DFT results

[r²SCAN+rVV10] Hg₂CdTe₃ [Imm2]: E_form = -0.28 eV per atom
[r2SCAN meta-GGA] Ti₄MnFe [P4/mmm]: mean Ti Bader volume = 12.6 Å3, mean Mn Bader volume = 19.0 Å3, mean Fe Bader volume = 19.2 Å3
[r²SCAN+U] Fe₂P₂O₇ [P2₁/c]: stiffness coefficient c11 = 156 GPa, stiffness coefficient c12 = 108 GPa, stiffness coefficient c13 = 63.1 GPa, stiffness coefficient c22 = 228 GPa, stiffness coefficient c23 = 81.5 GPa, stiffness coefficient c33 = 131 GPa
[r2SCAN meta-GGA] Ti₅Co₆Pd [Cmmm]: dNN(Ti–Co) = 2.50 angstrom, dNN(Co–Pd) = 2.64 angstrom
[HSE06 hybrid DFT] LiPSe₂ [Cc]: calculated VBM–CBM gap = 1.58 eV
[r²SCAN + spin-orbit coupling] ordered W₀.₅Mo₀.₅O₃ [Amm2], holes: Seebeck coefficient at 300 K and a carrier concentration of 1e+18 cm⁻³ = 727 uV/K, Seebeck coefficient at 300 K and a carrier concentration of 1e+19 cm⁻³ = 528 uV/K, Seebeck coefficient at 300 K and a carrier concentration of 1e+20 cm⁻³ = 330 uV/K, Seebeck coefficient at 300 K and a carrier concentration of 1e+21 cm⁻³ = 136 uV/K
[r²SCAN+rVV10] PdSn₄S₃ [Pm]: (ρλ)_max (worst transport axis) = 383 ×10⁻¹⁶ Ω m²
[r2SCAN meta-GGA] Ag₂BiTeO₆ [R3̄]: total DOS at the Fermi energy calculated with SOC = 0.46 per eV per atom
[r2SCAN meta-GGA] CuAu₆Al [Cmmm]: orbital-resolved DOS at EF for Cu 3d (eV⁻¹ per Cu atom) = 0.10, orbital-resolved DOS at EF for Au 5d (eV⁻¹ per Au atom) = 0.083, orbital-resolved DOS at EF for Al 3p (eV⁻¹ per Al atom) = 0.45
[r²SCAN+rVV10] Ba₃O₂ [I4₁md]: cohesive energy (E_coh) = 4.65 eV per atom, calculated density = 4.05 g/cm^3
[r2SCAN meta-GGA] AgMg2InS4 [Cm]: stiffness coefficient c44 = 16.1 GPa, stiffness coefficient c55 = 18.1 GPa, stiffness coefficient c66 = 15.4 GPa, stiffness coefficient c15 = 4.2 GPa, stiffness coefficient c25 = -1.0 GPa, stiffness coefficient c35 = 0.5 GPa
[r2SCAN meta-GGA] Ca2Ni6As5 [I4/mmm]: K0 = 105 GPa